Compound; Symmetry; Theory; Average QTAIM charge of Ta [e]; Average QTAIM charge of Pd [e]; Average QTAIM charge of Ga [e]
Ta2PdGa3 intermetallic; P63/mmc; DFT (r2SCAN); 0.73; -1.07; -0.13